Calculated properties

Calculations on BaPbSe2 (Fd-3m) with DFT (r2SCAN) yield a total spin moment of 0.00 μB per formula unit.
Calculations on FeCuC (R-3m) with DFT (r2SCAN) (remark: the magnetic order is undecided) yield a total spin moment of 2.75 μB per formula unit.
Calculations on BaHN (Pnma, no. 62) with DFT (r2SCAN) yield a total spin moment of 0.00 μB per formula unit.
With DFT (r2SCAN), we obtain for Au3CuNa2 (R-3m, no. 166) a total spin moment of 0.00 μB per formula unit.
Calculations on Na11Li3Mn2O9 (P3) with DFT (r2SCAN) (remark: another spin order may be lower) yield a total spin moment of 10.0 μB per formula unit.
With DFT (r2SCAN), we obtain for F4LuRb (P21/m, no. 11) a total spin moment of 0.00 μB per formula unit.
With hybrid DFT (HSE06), we obtain for Na2O3Sn (C2/c, no. 15) a total spin moment of 0.00 μB per formula unit.
With r²SCAN+rVV10, we obtain for Mn3RhSe8 (P-3m1, no. 164) (remark: another spin order may be lower) a total spin moment of 8.45 μB per formula unit.
With r²SCAN+rVV10, we obtain for In4S3Se (Cc, no. 9) a total spin moment of 0.00 μB per formula unit.
With DFT (r2SCAN), we obtain for Co5P3Sc (Pnma, no. 62) a total spin moment of 0.00 μB per formula unit.
With WC, we obtain for Co7W (P4/mmm, no. 123) (remark: another spin order may be lower) a total spin moment of 7.90 μB per formula unit.
Calculations on Y5Ga3 (P63/mcm) with DFT (PBE) yield a total spin moment of 0.00 μB per formula unit.
With r²SCAN+rVV10, we obtain for NiPRb2 (P-3m1, no. 164) a total spin moment of 0.00 μB per formula unit.
With r²SCAN+rVV10, we obtain for B2S2Se (P-4m2, no. 115) a total spin moment of 0.00 μB per formula unit.
With DFT (r2SCAN), we obtain for NaO8PuS2 (I-4, no. 82) a total spin moment of 5.00 μB per formula unit.
With r²SCAN+rVV10, we obtain for Ba2MnNbO6 (I4/mmm) a total spin moment of 0.00 μB per formula unit.
Calculations on P2-type CoNaO2 with DFT (r2SCAN) yield a total spin moment of 0.00 μB per formula unit.
With HSE06+D3, we obtain for AuF8K2Mn (C2/m, no. 12) a total spin moment of 0.00 μB per formula unit.
Calculations on Gd3OsO7 (Amm2) with DFT (r2SCAN) yield a total spin moment of 7.00 μB per formula unit.
Calculations on CsCu3Se5Tm2 (Cmcm, no. 63) with r²SCAN+rVV10 (remark: 4f moments left out) yield a total spin moment of 0.00 μB per formula unit.
Calculations on VMoC (Pna21) with DFT (PBEsol) yield a total spin moment of 0.00 μB per formula unit.
Calculations on Ca4Gd3I17 (Cm, no. 8) with DFT (r2SCAN) (remark: the magnetic order is undecided) yield a total spin moment of 21.00 μB per formula unit.
With DFT (r2SCAN), we obtain for B8In2Ti5 (P-6m2, no. 187) a total spin moment of 0.00 μB per formula unit.
Calculations on Al2As4BeGe (I-42m, no. 121) with DFT (r2SCAN) yield a total spin moment of 0.00 μB per formula unit.
With vdW-DF2, we obtain for Fe2Mo (P63/mmc) a total spin moment of 1.18 μB per formula unit.
Calculations on Li2Tl (Cmcm, no. 63) with DFT (r2SCAN) yield a total spin moment of 0.00 μB per formula unit.
With DFT (PBE), we obtain for B6Fe12Sc (R-3m, no. 166) (remark: another spin order may be lower) a total spin moment of 18.94 μB per formula unit.
Calculations on F6SnTi (C2, no. 5) with DFT (r2SCAN) yield a total spin moment of 0.00 μB per formula unit.
Calculations on BrO2U (Cmcm, no. 63) with B3PW91 (remark: other calculations of this phase find no net moment) yield a total spin moment of 1.0 μB per formula unit.
Calculations on RaNiO3 (R-3m) with DFT (r2SCAN) yield a total spin moment of 0.00 μB per formula unit.
Calculations on FeKRhS3 (P21/m, no. 11) with DFT (r2SCAN) yield a total spin moment of 0.00 μB per formula unit.
With DFT (r2SCAN), we obtain for AlBaSr2 (P4/mmm, no. 123) a total spin moment of 0.00 μB per formula unit.